[r2SCAN+U] CaFe2Si4O12 in C2: highest phonon frequency = 1151 cm-1, highest longitudinal phonon frequency at gamma = 1151 cm-1, mean phonon frequency = 486 cm-1, Debye temperature of the mean phonon frequency = 933 K, widest phonon gap = 92 cm-1, zero point energy = 90.4 meV/atom
[r2SCAN meta-GGA] CsUO3F in No. 11: highest phonon frequency = 888 cm-1, highest longitudinal phonon frequency at gamma = 888 cm-1, mean phonon frequency = 269 cm-1, Debye temperature of the mean phonon frequency = 516 K, widest phonon gap = 154 cm-1, zero point energy = 50.0 meV/atom
[r2SCAN+rVV10] Sn3SeS2 in No. 164 (remark: may be too low, without LO-TO splitting): highest phonon frequency = 234 cm-1
[r2SCAN+U] UB4O8 in No. 15: highest phonon frequency = 1270 cm-1, highest longitudinal phonon frequency at gamma = 1258 cm-1, mean phonon frequency = 631 cm-1, Debye temperature of the mean phonon frequency = 1210 K, widest phonon gap = 0 cm-1, zero point energy = 117.3 meV/atom